DFT (r2SCAN) run on Ga₅TiO₄ [No. 194] finished: atomic volume = 13.1 A^3/atom
r²SCAN+rVV10 run on NaAsS₂ [No. 148] finished: B_0 = 18 GPa
DFT (r2SCAN) run on Y₃MgRuIr₂Zn₂ [No. 38] finished: V_zz at the Mg nucleus = -0.98 ×10²¹ V/m², (V_xx − V_yy)/V_zz at the Mg site = 0.29, Mg quadrupolar coupling magnitude = 4.70 MHz, highest NQR transition frequency for Mg = 1.39 MHz, V_zz at the Ru nucleus = -4.24 ×10²¹ V/m²
DFT (r2SCAN) run on Y₄InSnN₂ [No. 187] finished: ε_2^inter(3 eV) = 7.9, ε_2^inter(5 eV) = 6.6